compound  case  functional  long-wave refractive index by independent particles  long-wave birefringence by independent particles
monoclinic double perovskite TaDySr2O6  gap: HSE06, wavelength: 470, thickness: 500  r2SCAN with independent particles and HSE06's gap, at long wavelengths  1.958  0.010